Simulation summary

crystal & symmetry & method & real part of the dielectric function at 633 nm & Im(ε) at 633 nm \\
\hline
monoclinic GaZnRh & C2/m, monoclinic & r2SCAN & -0.19 & 15 \\
YNi12B6 & R-3m & r2SCAN & -5.4 & 17 \\
Y3Ru2Ga4 & C2/m & r2SCAN & -2.8 & 19 \\
CaIr4B4 & P42/nmc & r2SCAN & 4.8 & 24 \\
triclinic Al$_{13}$Ag$_2$ & P$\bar{1}$, triclinic & r2SCAN & -37 & 29 \\
tetragonal Ru$_3$Nb$_2$Mg & P4/mmm, tetragonal & r2SCAN & 16 & 31 \\
orthorhombic PtRu$_3$Ti$_4$ & Pmmm, orthorhombic & r2SCAN & 14 & 26 \\
monoclinic Zr$_3$CSe$_3$ & P2$_1$/m, monoclinic & r2SCAN & 5.8 & 9.1 \\
RbSn4S8 & C2/m & r2SCAN+rVV10 & 5.0 & 0.07 \\
Y5NiRu4 & P4/mmm & r2SCAN & -3.3 & 11 \\
monoclinic Cu$_2$Pt$_5$Pd$_2$ & C2/m, monoclinic & r2SCAN & -19 & 22 \\
tetragonal W$_8$Ta & I4/mmm, tetragonal & r2SCAN & 0.67 & 25 \\